DFT results

We ran r²SCAN+rVV10 on SiI2 (P-3m1) and found that its cell volume per atom is 34 A^3/atom.
We ran r2SCAN on the (101) facet of MnN$_2$H$_4$SO$_4$ (Pccn) and found that its VBM depth below vacuum is 5.7 eV.
When Gd2S3-type Sc2O3 (Pnma) is calculated with r2SCAN, the average on-site harmonic force constant for scandium is 247 N/m and the average on-site harmonic force constant for oxygen is 192 N/m.
When UCuGa (P63/mmc) is calculated with r2SCAN, the CIE 1976 lightness is 79, the CIELAB a* is -1, the CIELAB b* is 0.00 and the chroma (C*$_{ab}$) is 1.
We ran r2SCAN on Pd$_3$Ir (I4/mmm) and found that its unscreened Drude plasma frequency ħω_p is 5.42 eV, its minimum unscreened plasma energy over polarizations is 3.99 eV, its localised surface plasmon Q factor (−ε$_1$/ε$_2$) for 633 nm light is 0.93, its solar absorptance at zero transmittance is 21 %, its visible light transmittance of a 10 nm film is 14 % and its width of the hyperbolic region is 0.00 eV.
When DyLiO$_2$ (Pnma) is calculated with r2SCAN, the high-frequency dielectric constant is 3.56, the ionic contribution to the dielectric constant is 10.8, the real part of the refractive index is 1.89, the refractive index anisotropy (Δn) is 0.111, the below-bandgap Fresnel reflectance is 0.094 and the optical polarizability is 5.43 Å³ per formula unit.
We ran r2SCAN on AuAgPt$_2$Ca$_4$ (R$\bar{3}$m) and found that its interband contribution to ε$_2$ at 0.5 eV is 20, its interband contribution to ε$_2$ at 0.75 eV is 9.6, its interband contribution to ε$_2$ at 1 eV is 12, its interband contribution to ε$_2$ at 1.25 eV is 19, its interband contribution to ε$_2$ at 1.5 eV is 19 and its interband contribution to ε$_2$ at 2 eV is 13.
When ordered YIn$_{0.5}$Ga$_{0.5}$ (P4/mmm) is calculated with r2SCAN, the zz component of the Ga electric-field-gradient tensor in its principal axis system is -5.71 ×10²¹ V/m², the electric field gradient asymmetry η at the gallium nucleus is 0.00, the size of the Ga NMR quadrupolar coupling C$_Q$ is 23.6 MHz and the highest pure quadrupole resonance frequency of gallium is 11.8 MHz.